DFT results

With PET-OMat-S (machine-learned potential), we obtain for Ni2Pd (No. 164) a unit cell volume (6 atoms) of 74.85 Å³.
With MS-PBEl, we obtain for PtNi2Ge (I-4m2) a unit cell volume (8 atoms) of 98.86 Å³.
Calculations on wurtzite-derived Mg2SbN3 with r2SCAN+D3(BJ) yield a unit cell volume of 319.8 Å³ and a number of formula units Z of 4.
With DFT-PBEsol, we obtain for CaWO4 (P2/c) a unit cell volume of 152.1 Å³ and a number of atoms in the cell of 12.
Calculations on Cu3SnF8 (C222) with DFT-r2SCAN yield a unit cell volume (24 atoms) of 343.7 Å³.
Calculations on Np2BaRb2O7 (No. 139) with r2SCAN+U yield a unit cell volume (Z = 2) of 433.9 Å³.
With DFT-PBEsol, we obtain for RhNiBaGe2 (No. 119) a unit cell volume (Z = 2) of 200.9 Å³ and a volume per atom of 20.09 Å³.
Calculations on CaLu2Se4 (R-3m) with HSE06+D3 yield a unit cell volume (hexagonal axes, Z = 3) of 535.5 Å³.
Calculations on Sn2Rh8Mg (No. 71) with DFT-r2SCAN yield a unit cell volume of 346.1 Å³ and a number of formula units Z of 2.
With DFT-PBEsol, we obtain for Ni2P (I4/mcm) a unit cell volume of 135.3 Å³ and a number of atoms in the cell of 12.
Calculations on Ni5EuAs3 (No. 63) with DFT-r2SCAN yield a unit cell volume of 527.8 Å³ and a number of atoms in the cell of 36.
With DFT-r2SCAN, we obtain for IrCo3Ti4 (No. 166) a unit cell volume (hexagonal axes) of 331.4 Å³ and a number of atoms in the cell of 24.
Calculations on Al6Rh8RbTe2 (No. 123) with DFT-r2SCAN yield a unit cell volume of 293.1 Å³ and a number of formula units Z of 1.
With r2SCAN+rVV10, we obtain for HfBaCl6 (No. 15) a unit cell volume (32 atoms) of 905.6 Å³ and a volume per atom of 28.30 Å³.
With PET-OMat-S (machine-learned potential), we obtain for magnesium cyanamide (No. 22) a unit cell volume of 229.0 Å³ and a number of atoms in the cell of 16.
Calculations on chalcopyrite BeSiN2 (I-42d) with DFT-r2SCAN yield a unit cell volume of 133.2 Å³ and a number of atoms in the cell of 16.
With DFT-r2SCAN, we obtain for AlGaNi2Co2Ti2 (No. 115) a unit cell volume (8 atoms) of 100.2 Å³.
Calculations on Ga14Cu6Ni12Sc6Ge (No. 200) with DFT-r2SCAN yield a unit cell volume (39 atoms) of 533.5 Å³.
With DFT-r2SCAN, we obtain for Ba5CAs2 (No. 2) a unit cell volume (32 atoms) of 1184 Å³.
Calculations on V2BiYO8 (No. 82) with DFT-r2SCAN yield a unit cell volume (Z = 2) of 294.0 Å³.
With DFT-r2SCAN, we obtain for RbCaAlF6 (Imma) a unit cell volume of 537.8 Å³ and a number of formula units Z of 4.
Calculations on ZrSnS4 (P2/m) with r2SCAN+rVV10 yield a unit cell volume (Z = 1) of 138.8 Å³ and a volume per atom of 23.13 Å³.
Calculations on ScMnBi2O6 (No. 15) with r2SCAN+U yield a unit cell volume of 523.2 Å³, a number of atoms in the cell of 40 and a volume per atom of 13.08 Å³.
With rev-vdW-DF2, we obtain for alpha-bismuth a unit cell volume (hexagonal axes) of 215.2 Å³ and a number of atoms in the cell of 6.
With DFT-r2SCAN, we obtain for W2Cu3K3S7 (No. 4) a unit cell volume of 790.8 Å³ and a number of formula units Z of 2.
With DFT-r2SCAN, we obtain for C15 Fe2Lu a unit cell volume of 375.4 Å³, a number of atoms in the cell of 24 and a volume per atom of 15.64 Å³.
With DFT-PBEsol, we obtain for IrRuTaMg (No. 216) a unit cell volume (Z = 4) of 239.1 Å³.
With DFT-r2SCAN, we obtain for Na2Li2MoO4 (C2/m) a unit cell volume of 205.7 Å³ and a number of formula units Z of 2.
Calculations on GaZn2LiSe4 (No. 121) with vdW-DF2 yield a unit cell volume of 407.2 Å³ and a number of formula units Z of 2.
Calculations on WYN3 (No. 26) with DFT-PBEsol yield a unit cell volume of 126.5 Å³, a number of atoms in the cell of 10 and a volume per atom of 12.65 Å³.
Calculations on Hg3MgTe4 (No. 121) with DFT-PBE yield a unit cell volume of 586.4 Å³ and a number of formula units Z of 2.
Calculations on Fe2V5 (No. 12) with DFT-r2SCAN yield a unit cell volume (14 atoms) of 177.7 Å³.